DFT results

When the point defect H_{i} in monoclinic Ge2SiS4 (P2_1/c) is calculated with DFT-HSE06, the charge-state transition level (+1/-1) referenced to the VBM is 1.58 eV and the charge-state transition level (+1/-1) under the CBM is 1.46 eV.
When the point defect Mn_{Ge} in Ge33.33O66.67 glass (site-averaged) is calculated with DFT-HSE06 (remark: this method failed its lab check; a learned potential made the glass), the charge-state transition level (+1/0) referenced to the VBM is 1.79 eV, the charge-state transition level (+1/0) under the CBM is 3.44 eV, the charge-state transition level (0/-1) referenced to the VBM is 3.04 eV, the charge-state transition level (0/-1) under the CBM is 2.19 eV, the charge-state transition level (-1/-2) referenced to the VBM is 4.93 eV and the charge-state transition level (-1/-2) under the CBM is 0.29 eV.
We ran DFT-HSE06 on the Y_{Hf}–Y_{Hf} complex in monoclinic HfO2 (P2_1/c) and found that its charge-state transition level (0/-1) referenced to the VBM is 0.67 eV, its charge-state transition level (0/-1) under the CBM is 5.02 eV, its charge-state transition level (-1/-2) referenced to the VBM is 0.79 eV and its charge-state transition level (-1/-2) under the CBM is 4.89 eV.
When the point defect Ti_{i} in monoclinic Ba2TiO4 (P2_1/c) is calculated with r2SCAN with HSE06 band edges, the charge-state transition level (+4/+3) referenced to the VBM is 2.41 eV, the charge-state transition level (+4/+3) under the CBM is 3.32 eV, the charge-state transition level (+3/+2) referenced to the VBM is 3.55 eV, the charge-state transition level (+3/+2) under the CBM is 2.18 eV, the charge-state transition level (+2/+1) referenced to the VBM is 4.24 eV and the charge-state transition level (+2/+1) under the CBM is 1.50 eV.
We ran DFT-HSE06 on the point defect V_{S} in monoclinic LaSbS2Br2 (P2_1/c) (4e (0.16, 0.07, 0.81)) and found that its charge-state transition level (+2/+1) referenced to the VBM is 1.23 eV, its charge-state transition level (+2/+1) under the CBM is 1.76 eV, its charge-state transition level (+1/0) referenced to the VBM is 1.36 eV and its charge-state transition level (+1/0) under the CBM is 1.63 eV.
We ran DD-RSH-CAM on the point defect Mg_{Al} in cubic ordered In0.75Al0.25As (P-43m) and found that its charge-state transition level (0/-1) referenced to the VBM is 0.04 eV and its charge-state transition level (0/-1) under the CBM is 1.10 eV.
We ran r2SCAN with HSE06 band edges on the point defect V_{Ga} in chalcopyrite In0.5Ga0.5P and found that its charge-state transition level (+3/+1) referenced to the VBM is 0.21 eV, its charge-state transition level (+3/+1) under the CBM is 1.76 eV, its charge-state transition level (-2/-3) referenced to the VBM is 1.26 eV and its charge-state transition level (-2/-3) under the CBM is 0.70 eV.
When the point defect V_{La} in orthorhombic LaS2 (Pnma) is calculated with r2SCAN with HSE06 band edges (remark: further charges may be stable), the charge-state transition level (-2/-3) referenced to the VBM is 0.72 eV and the charge-state transition level (-2/-3) under the CBM is 0.58 eV.
When Gd on Mg's site in MgGeN2 (I-42d) is calculated with r2SCAN with HSE06 band edges (remark: 4f levels left out), the charge-state transition level (+1/0) referenced to the VBM is 3.91 eV and the charge-state transition level (+1/0) under the CBM is 0.05 eV.
We ran r2SCAN with HSE06 band edges on the point defect Tl_{Pb} in monoclinic PbTiO3 (C2/c) and found that its charge-state transition level (+1/-1) referenced to the VBM is 0.99 eV and its charge-state transition level (+1/-1) under the CBM is 2.86 eV.
When the point defect V_{N} in orthorhombic Mg2AsN3 (Cmc2_1) (crystallographic site 8b, atomic coordinates (0.15, 0.19, 0.41)) is calculated with DD-RSH-CAM (remark: further charges may be stable), the charge-state transition level (+3/+2) referenced to the VBM is 0.30 eV, the charge-state transition level (+3/+2) under the CBM is 4.65 eV, the charge-state transition level (+2/+1) referenced to the VBM is 0.60 eV, the charge-state transition level (+2/+1) under the CBM is 4.35 eV, the charge-state transition level (+1/0) referenced to the VBM is 4.11 eV and the charge-state transition level (+1/0) under the CBM is 0.85 eV.
We ran DFT-HSE06 on the point defect N_{S} in monoclinic Cu2ZnSiSe2S2 (C2) (remark: further charges may be stable) and found that its charge-state transition level (0/-1) referenced to the VBM is 0.54 eV and its charge-state transition level (0/-1) under the CBM is 1.51 eV.